Calculated properties

* Ba(OCN)I (Pnma): r2SCAN shifted to the HSE06 gap with spin–orbit coupling long-wavelength refractive index 1.86, high-frequency dielectric constant 3.45, index of refraction at 589 nm 1.90, Δn(λ → ∞) 0.161, Δn at 589 nm 0.170, Abbe number Vd 30
* WSSe (Pmma): rev-vdW-DF2 directionally averaged hole effective mass (harmonic mean) 0.761 m₀
* ordered HgSn0.5Ge0.5As2 (I-4): r2SCAN+rVV10 orbital-resolved DOS at EF for As 4p (eV⁻¹ per As atom) 0.007
* In2SnTe (R3m): r2SCAN+rVV10 heat of formation -0.16 eV atom⁻¹